{"formula": "NaLiCl2", "sg": "P4/mmm", "xc": "GGA-PBE", "energy of mixing ΔE_mix (reference states: LiCl and NaCl, both in space group Fm3̄m) [meV per atom]": 38.01}